Computed values

La2Ni2O5 in C2/c; r2SCAN+U; rms displacement of O along the a axis at 298 K 0.087 angstrom; root mean square displacement (RMSD) of O along the crystallographic b axis at 298 K 0.090 angstrom; root-mean-square displacement of oxygen along the c axis at 298 K 0.106 angstrom
CaBi6V4O20 in P-1, holes; HSE06+SOC; maximum PF/τ at 300 K 8.9 ×10¹⁰ W/(m K² s); maximum PF/τ at 600 K 9.3 ×10¹⁰ W/(m K² s); maximum PF/τ at 900 K 9.2 ×10¹⁰ W/(m K² s)
Pnnm Zr2Se(010) on P63/mmc MoTe2(0001); r2SCAN+rVV10 (remark: this method failed a lab check: work of separation); interfacial work of separation 1.06 J/m2
Ba2PdCuBi2 in P-6m2; r2SCAN+rVV10; Bader volume averaged over Ba sites 28.7 Å³; Bader volume averaged over Pd sites 27.5 Å³; Bader volume averaged over Cu sites 22.4 Å³; Bader volume averaged over Bi sites 38.8 Å³
RbFe(SeO4)2 in P321; r2SCAN+U; m_h* (ab plane) 5.2 m₀; hole mass parallel to the c-axis 3.1 m₀
Ru2AuAl3, (110) film, about 11 Å thick (on the ordered crystal's own axes), with Ga for the outermost Al; optPBE-vdW; average DOS within approximately ±0.2 eV of the Fermi level 0.355 states/eV per atom
TiRuPtCu in Pmmm; DFT-r2SCAN; bare Drude plasma energy 4.12 eV; minimum unscreened plasma energy over polarizations 3.33 eV; lowest plasmon energy 22.40 eV; opaque-surface solar absorptance α_sol 38 %; visible light transmittance of a 10 nm film 8 %; hyperbolic spectral bandwidth Δ(ħω) 0.00 eV
ZrMo2(111) (Fd-3m) deposited on Nb2O5(100) (C2/c); r2SCAN+rVV10 (remark: this method failed a lab check: work of separation); interfacial work of separation 3.90 J/m2
Sc4Rh7Ge6 in Im-3m; DFT-r2SCAN; CIE L* 78; CIE 1976 a* coordinate 1; yellowness (b*) 2; C*_ab 2
AgHg2GaS4 in I-42m, V_Ag defect; DFT-HSE06 (remark: further charges may be stable); charge-state transition level (-1/+1) referenced to the VBM 0.33 eV; charge-state transition level (-1/+1) under the CBM 0.86 eV
Rb5Br4F in I4; DFT-HSE06; calculated E_g 5.48 eV
Pt3Cu4 in R-3; DFT-r2SCAN; calculated SOC-corrected band gap 0.00 eV
ZrCo2Si2 in I4/mmm; DFT-r2SCAN; energy released in the reaction with solid sulfur 1.91 eV per S atom; relative mass increase Δm/m_0 for the first S uptake step 12.1 %
K2Ba3Cu2Sb2S10 in C2/m, holes; r2SCAN+SOC (remark: The undoped crystal's own electrons and holes change the coefficient by 10 μV/K or more up to 10¹⁸ per cm³ at 900 K, and the second set's often at heavier doping and lower temperature too. Those values hang on the gap, and on giving electrons and holes the same relaxation time. r2SCAN usually makes a gap too narrow); thermopower S with 1e+18 carriers/cm³ at 300 K 658 uV/K; thermopower S with 1e+19 carriers/cm³ at 300 K 459 uV/K; thermopower S with 1e+20 carriers/cm³ at 300 K 261 uV/K; thermopower S with 1e+21 carriers/cm³ at 300 K 68 uV/K
Cr8P5 in Amm2, (010)-oriented surface, Cr termination above Cr and P; DFT-r2SCAN; E_vac − E_F 4.35 eV
P4SO6 in P21/c; PET-OMat-S+D3(BJ) (machine-learned potential) (remark: without LO-TO splitting); highest optical phonon frequency at Γ 915 cm^-1
Sc3Ga4Ge2 in P-62m; DFT-r2SCAN; bare Drude plasma energy 2.89 eV; minimum unscreened plasma energy over polarizations 2.49 eV; lowest plasmon energy 15.18 eV; −ε_1/ε_2 at 633 nm 0.02; opaque-surface solar absorptance α_sol 40 %; visible light transmittance of a 10 nm film 18 %
EuPdTl2 in Cmcm; DFT-PBEsol; electrical resistivity at 300 K 26.0 μΩ-cm
NiPd2Cd in P4/mmm, (111) surface; DFT-PBEsol; E_vac − E_F 4.84 eV
Ba3TeO6 in P-1; DFT-HSE06; calculated E_g 5.20 eV
YZn11Si in C2/m; DFT-r2SCAN; principal EFG component V_zz at the Y site 2.53 ×10²¹ V/m²; asymmetry parameter η of the Y EFG tensor 0.33; principal EFG component V_zz at the Si site -1.09 ×10²¹ V/m²; asymmetry parameter η of the Si EFG tensor 0.72
ScNbRh2 in P4/mmm; DFT-r2SCAN; real part ε_1 of the complex permittivity for 633 nm light -3.8; imaginary relative permittivity (2nk) at 633 nm 24
Cr2NiPt6 in Fmmm; DFT-r2SCAN; mean Bader charge on chromium atoms 1.13 e; mean Bader charge on nickel atoms 0.37 e; mean Bader charge on platinum atoms -0.44 e
LiNbO2 in P63/mmc, Li and Nb on each other's sites, charge: 0; DFT-r2SCAN; energy cost of swapping two nearby atoms 4.99 eV